First-principles data

Q: What does r2SCAN, harmonic give for CaMg3Si4O12 (C2, no. 5)?
A: The upper-to-lower edge frequency ratio of the lowest phonon band gap (r2SCAN, 1 if no gap) is 1.03, the zero-point energy (ZPE) calculated with r2SCAN is 90.9 meV/atom and the r2SCAN phonon entropy S_ph(298 K) is 278 J/(mol K).

Task: estimate the r2SCAN, harmonic result for Ta3Co3GaSiAs (C222).
Answer: upper-to-lower edge frequency ratio of the lowest phonon band gap (r2SCAN, 1 if no gap) 1.04, zero-point energy (ZPE) calculated with r2SCAN 41.3 meV/atom and r2SCAN phonon entropy S_ph(298 K) 239.4 J/(mol K)

Task: estimate the r2SCAN, harmonic result for MnFeNi2B4 (Pmm2, no. 25).
Answer: upper-to-lower edge frequency ratio of the lowest phonon band gap (r2SCAN, 1 if no gap) 1.37, zero-point energy (ZPE) calculated with r2SCAN 74.7 meV/atom, r2SCAN phonon entropy S_ph(298 K) 126.4 J/(mol K) and r2SCAN harmonic volumetric specific heat at 298 K 3.71 MJ/(m³·K)

Q: What does r2SCAN, harmonic give for LiAg3O2 (Ibam, no. 72) (element: Ag)?
A: The upper-to-lower edge frequency ratio of the lowest phonon band gap (r2SCAN, 1 if no gap) is 1.28, the zero-point energy (ZPE) calculated with r2SCAN is 44.8 meV/atom, the r2SCAN phonon entropy S_ph(298 K) is 183.0 J/(mol K), the silver phonon band centre ω_av (r2SCAN) is 110 cm⁻¹, the average force constant of the Ag atoms from the r2SCAN meta-GGA is 127 N/m and the one-dimensional root-mean-square displacement of silver at 0 K from r2SCAN is 0.0445 Å.

Task: estimate the r2SCAN, harmonic result for MnBe2As2 (P-3m1, no. 164).
Answer: upper-to-lower edge frequency ratio of the lowest phonon band gap (r2SCAN, 1 if no gap) 1.59, zero-point energy (ZPE) calculated with r2SCAN 46.3 meV/atom and r2SCAN phonon entropy S_ph(298 K) 136.5 J/(mol K)

Q: What does r2SCAN, harmonic give for ordered Mg0.5Zn0.5Ag (Fm-3m, no. 225)?
A: The upper-to-lower edge frequency ratio of the lowest phonon band gap (r2SCAN, 1 if no gap) is 1.16, the zero-point energy (ZPE) calculated with r2SCAN is 24.5 meV/atom and the r2SCAN phonon entropy S_ph(298 K) is 81.4 J/(mol K).

Task: estimate the r2SCAN, harmonic result for PtTi15O32 (P-4m2).
Answer: upper-to-lower edge frequency ratio of the lowest phonon band gap (r2SCAN, 1 if no gap) 1, zero-point energy (ZPE) calculated with r2SCAN 72.1 meV/atom and r2SCAN phonon entropy S_ph(298 K) 816 J/(mol K)

Task: estimate the r2SCAN, harmonic result for Cs2HfS3 (Cmcm).
Answer: upper-to-lower edge frequency ratio of the lowest phonon band gap (r2SCAN, 1 if no gap) 1.13, zero-point energy (ZPE) calculated with r2SCAN 27.2 meV/atom and r2SCAN phonon entropy S_ph(298 K) 255.0 J/(mol K)

Task: estimate the r2SCAN, harmonic result for Nb3B2 (P4/mbm, no. 127).
Answer: upper-to-lower edge frequency ratio of the lowest phonon band gap (r2SCAN, 1 if no gap) 1.6, zero-point energy (ZPE) calculated with r2SCAN 64.2 meV/atom and r2SCAN phonon entropy S_ph(298 K) 90.5 J/(mol K)

Q: What does r2SCAN, harmonic give for Zr3Sn (Pm-3m, no. 221)?
A: The upper-to-lower edge frequency ratio of the lowest phonon band gap (r2SCAN, 1 if no gap) is 1, the zero-point energy (ZPE) calculated with r2SCAN is 24.0 meV/atom and the r2SCAN phonon entropy S_ph(298 K) is 155.2 J/(mol K).

Q: What does r2SCAN+rVV10, harmonic give for TiSb2 (titanium diantimonide) (I4/mcm, no. 140) (element: Sb)?
A: The upper-to-lower edge frequency ratio of the lowest phonon band gap (r2SCAN, 1 if no gap) is 1, the zero-point energy (ZPE) calculated with r2SCAN is 29.1 meV/atom, the r2SCAN phonon entropy S_ph(298 K) is 105.0 J/(mol K), the antimony phonon band centre ω_av (r2SCAN) is 121 cm⁻¹, the average force constant of the Sb atoms from the r2SCAN meta-GGA is 117 N/m and the one-dimensional root-mean-square displacement of antimony at 0 K from r2SCAN is 0.0359 Å.

Task: estimate the r2SCAN, harmonic result for gamma-MoC (P-6m2).
Answer: upper-to-lower edge frequency ratio of the lowest phonon band gap (r2SCAN, 1 if no gap) 1.31, zero-point energy (ZPE) calculated with r2SCAN 81.2 meV/atom and r2SCAN phonon entropy S_ph(298 K) 26.6 J/(mol K)
Experiment gives MoC (phase not stated) a standard entropy of 36.7 J/(mol K) (298.15 K).

Task: estimate the r2SCAN, harmonic result for CuBe2BS4 (I-4).
Answer: upper-to-lower edge frequency ratio of the lowest phonon band gap (r2SCAN, 1 if no gap) 1.13, zero-point energy (ZPE) calculated with r2SCAN 68.9 meV/atom and r2SCAN phonon entropy S_ph(298 K) 140.0 J/(mol K)

Task: estimate the r2SCAN, harmonic result for TbIr3B2 (P6/mmm, no. 191).
Answer: upper-to-lower edge frequency ratio of the lowest phonon band gap (r2SCAN, 1 if no gap) 1, zero-point energy (ZPE) calculated with r2SCAN 43.7 meV/atom and r2SCAN phonon entropy S_ph(298 K) 189.0 J/(mol K)

Task: estimate the r2SCAN, harmonic result for Co2P (dicobalt phosphide) (Fm-3m, no. 225).
Answer: upper-to-lower edge frequency ratio of the lowest phonon band gap (r2SCAN, 1 if no gap) 1.29, zero-point energy (ZPE) calculated with r2SCAN 54.1 meV/atom, r2SCAN phonon entropy S_ph(298 K) 61.2 J/(mol K) and r2SCAN harmonic volumetric specific heat at 298 K 3.14 MJ/(m³·K)
Measurements on Co2P (rhomb, Pnma) find a standard entropy of 77.4 J/(mol K) (298 K).

Q: What does r2SCAN, harmonic give for Ti2GaC MAX phase (P6_3/mmc, no. 194) (element: Ga)?
A: The upper-to-lower edge frequency ratio of the lowest phonon band gap (r2SCAN, 1 if no gap) is 1.05, the zero-point energy (ZPE) calculated with r2SCAN is 61.0 meV/atom, the r2SCAN phonon entropy S_ph(298 K) is 84.8 J/(mol K), the gallium phonon band centre ω_av (r2SCAN) is 132 cm⁻¹, the average force constant of the Ga atoms from the r2SCAN meta-GGA is 82 N/m and the one-dimensional root-mean-square displacement of gallium at 0 K from r2SCAN is 0.0456 Å.